Calculated properties

SrNiPt2Al2 [Cmmm] was studied in DFT (r2SCAN), where its crystallographic density Dx equals 9.45 g/cm^3, its formation energy with respect to competing phases equals 28 meV atom⁻¹, its atomization energy per atom equals 5.07 eV per atom and its D(EF) equals 0.28 per eV per atom.

Within DFT-PBE, RbCr2Cl5 [P4/mmm] is found to have a crystallographic density Dx of 2.24 g/cm^3, a formation energy with respect to competing phases of 64 meV atom⁻¹ and an atomization energy per atom of 3.28 eV per atom.

D022 NbAl3 [I4/mmm] was studied in DFT-PBEsol, where its crystallographic density Dx equals 4.611 g/cm^3, its average nearest-neighbor distance equals 2.703 angstrom, its lattice parameter a equals 3.823 angstrom, its lattice constant c equals 8.567 angstrom and its mean distance between the niobium site and the 12 closest atoms equals 2.815 angstrom. In experiments on it, a = 3.844, c = 8.605 Å (D022). In experiments on NbAl3 (DO22, I4/mmm), the density is 4.5 g/cm³ (approximate).

alpha-dipotassium tetrabromozincate was studied in r2SCAN+rVV10, where its crystallographic density Dx equals 3.44 g/cm^3, its formation energy with respect to competing phases equals -17 meV atom⁻¹ and its atomization energy per atom equals 2.95 eV per atom.

Within r2SCAN+rVV10, HgCrO4 [Cmcm] is found to have a crystallographic density Dx of 6.02 g/cm^3, a formation energy with respect to competing phases of 11 meV atom⁻¹ and an atomization energy per atom of 3.99 eV per atom. Measurements on HgCrO4 (monoclinic) find a density of 6.06 g/cm³ (298 K).

Within DFT (r2SCAN), YTa2B2C [I4/mmm] is found to have a crystallographic density Dx of 9.37 g/cm^3, an atomization energy per atom of 6.92 eV per atom and a D(EF) of 0.38 per eV per atom.

LiGeSiAs3 [Cc] was studied in r2SCAN+rVV10, where its crystallographic density Dx equals 4.21 g/cm^3, its formation energy with respect to competing phases equals 41 meV atom⁻¹ and its atomization energy per atom equals 3.51 eV per atom.

hexagonal Mg4OF6 [P63mc] was studied in r2SCAN+rVV10, where its crystallographic density Dx equals 3.42 g/cm^3, its formation energy with respect to competing phases equals 189 meV atom⁻¹ and its atomization energy per atom equals 4.93 eV per atom.

Mn2VCl6 [R-3] was studied in DFT-PBE, where its crystallographic density Dx equals 2.65 g/cm^3 and its atomization energy per atom equals 3.58 eV per atom.

HfZrO2S2 [R3m] was studied in r2SCAN+rVV10, where its crystallographic density Dx equals 6.08 g/cm^3, its formation energy with respect to competing phases equals 75 meV atom⁻¹ and its atomization energy per atom equals 6.86 eV per atom.

rhombohedral CdPb3I8 [R-3m] was studied in r2SCAN+rVV10, where its crystallographic density Dx equals 5.98 g/cm^3, its formation energy with respect to competing phases equals 10 meV atom⁻¹ and its atomization energy per atom equals 2.57 eV per atom.

tetragonal SnNa [P4/mmm] was studied in r2SCAN+rVV10, where its crystallographic density Dx equals 4.67 g/cm^3, its atomization energy per atom equals 2.52 eV per atom and its D(EF) equals 0.39 per eV per atom.